* NiO (Fm-3m): MACE-MPA-0 (machine-learned potential) (remark: not the ground state) cell volume 76.72 Å³, number of formula units Z 4
* In<sub>2</sub>SnTe (I-42d): DFT-PBEsol unit cell volume (Z = 4) 574.2 Å³
* In4PAs3 (Pmm2): PET-OMat-S (machine-learned potential) volume of the conventional unit cell 230.6 Å³, number of formula units Z 1
* CoCu<sub>5</sub> (Cmmm): EAM (force field) unit cell volume (Z = 2) 140.5 Å³
* In4Sn3O12 (P-1): r2SCAN+rVV10 cell volume V (38 atoms) 459.0 Å³, volume per atom 12.08 Å³
* Lu<sub>2</sub>C (Fd-3m): r2SCAN+D4 cell volume V (Z = 16) 977.3 Å³
* MgAgBi (P4/nmm): MACE-MPA-0 (machine-learned potential) volume of the conventional unit cell 143.6 Å³, number of formula units Z 2, volume per atom 23.94 Å³
* gamma-P<sub>3</sub>N<sub>5</sub> (Imm2): PET-MAD-S 1.6 (machine-learned potential) cell volume (Z = 2) 150.0 Å³
* Cs<sub>2</sub>NaInBr<sub>4</sub> (P2/m): DFT (r2SCAN) unit-cell volume (8 atoms) 316.3 Å³, volume per atom 39.54 Å³
* VBiO<sub>3</sub> (Pnma): PET-OMat-S (machine-learned potential) cell volume (Z = 4) 250.1 Å³, volume per atom 12.50 Å³
* LiGaC<sub>4</sub>N<sub>4</sub> (P-43m): DFT-PBEsol volume of the conventional unit cell (10 atoms) 207.6 Å³
* stannite Cu<sub>2</sub>ZnSiTe<sub>4</sub> (I-42m): DFT-PBEsol unit cell volume 418.1 Å³, number of atoms in the cell 16, volume per atom 26.13 Å³